Formula; Space group; Theory; Result
monoclinic InGa₂AlP₃N; Cm; r2SCAN; "unit cell volume 301.2 Å³; number of atoms in the cell 16"
PrOsSi; P4/nmm; r2SCAN; unit cell volume (Z = 2) 127.1 Å³
orthorhombic Tl₂BiAsCl₈; Immm; SevenNet-l3i5 (machine-learned potential); "unit cell volume 837.3 Å³; number of formula units Z 2"
cubic Sc₂RuAu; Fm3̄m; vdW-DF-C09; "unit cell volume 274.6 Å³; number of formula units Z 4; volume per atom 17.16 Å³"
monoclinic ScAlO₃ (scandium aluminate); Cm; PBEsol; "unit cell volume 221.9 Å³; number of formula units Z 4"
Au2RuO6; P42/mnm; r2SCAN; "unit cell volume 206.3 Å³; number of formula units Z 2; volume per atom 11.46 Å³"
A15 Nb₃Bi; -; PBEsol; "unit cell volume 149.4 Å³; number of formula units Z 2; volume per atom 18.68 Å³"
orthorhombic LuNiIn₄; Cmcm; r2SCAN; "unit cell volume (Z = 4) 512.2 Å³; volume per atom 21.34 Å³"